First-principles data

Na6WO6 (space group R-3)
functional: r²SCAN
volume of the unit cell (hexagonal axes, 39 atoms): 499.2 Å³

CdHgSeTe (space group Pmm2)
functional: r²SCAN
volume of the unit cell: 128.8 Å³
number of formula units Z: 1

SrRuTeO6 (space group P312)
functional: r²SCAN0
volume of the unit cell (Z = 1): 124.9 Å³

Ta4NbCr3C4 (space group Pm)
functional: r²SCAN
volume of the unit cell: 148.4 Å³
number of formula units Z: 1

CaMgS2 (space group P4/mmm)
functional: GGA-PBEsol
volume of the unit cell (4 atoms): 80.43 Å³

Ca3HgZn2Te6 (space group P3m1)
functional: GGA-PBEsol
volume of the unit cell: 430.3 Å³
number of atoms in the cell: 12

Sb3AsTe3 (space group R-3m)
functional: rev-vdW-DF2
volume of the unit cell (hexagonal axes): 1286 Å³
number of formula units Z: 6

Sc3ZnAl7Ge (space group Cmcm)
functional: r²SCAN
volume of the unit cell (48 atoms): 820.8 Å³

MgClF (space group P213)
functional: r²SCAN
volume of the unit cell: 175.2 Å³
number of atoms in the cell: 12
volume per atom: 14.60 Å³

ScIrNiIn (space group F-43m)
functional: GGA-PBEsol
volume of the unit cell: 251.7 Å³
number of atoms in the cell: 16

zircon-type ZrSiO4
functional: HSE
volume of the unit cell (Z = 4): 261.4 Å³
volume per atom: 10.89 Å³

As2S3 (space group Pmn21)
functional: PET-MAD-S 1.6+D3(BJ) (machine-learned potential)
volume of the unit cell (Z = 2): 263.5 Å³

LuFeGe2 (space group Cmcm)
functional: HSE
volume of the unit cell: 274.9 Å³
number of formula units Z: 4

LuThPt2 (space group Pnma)
functional: r²SCAN
volume of the unit cell (16 atoms): 362.4 Å³

PbCdSnSe3 (space group P3m1)
functional: PET-OMAD-S (machine-learned potential)
volume of the unit cell (6 atoms): 153.6 Å³

Hf3ZrTiSe10 (space group Cm)
functional: HSE06+D3
volume of the unit cell: 749.2 Å³
number of formula units Z: 2

KAcO2 (space group R-3m)
functional: r²SCAN+rVV10
volume of the unit cell (hexagonal axes, Z = 3): 237.8 Å³

Rb3K2AgBi2 (space group R-3m)
functional: PET-OMAD-S+D3(BJ) (machine-learned potential)
volume of the unit cell (hexagonal axes): 878.0 Å³
number of formula units Z: 3

Li2CeCu2S4 (space group C2/m)
functional: r²SCAN
volume of the unit cell: 340.6 Å³
number of atoms in the cell: 18

C8H14N2O7 (space group P-1)
functional: r²SCAN+rVV10
volume of the unit cell (62 atoms): 512.1 Å³

Zr2MnNi2 (space group Immm)
functional: MACE-MPA-0 (machine-learned potential)
volume of the unit cell: 161.2 Å³
number of formula units Z: 2

ScTi2NbC4 (space group Imma)
functional: r²SCAN
volume of the unit cell (Z = 4): 349.8 Å³

BaMg2F6 (space group P4/mmm)
functional: r²SCAN
volume of the unit cell: 128.2 Å³
number of formula units Z: 1
volume per atom: 14.24 Å³

Al2S3 (space group Imm2)
functional: r²SCAN
volume of the unit cell: 218.3 Å³
number of formula units Z: 2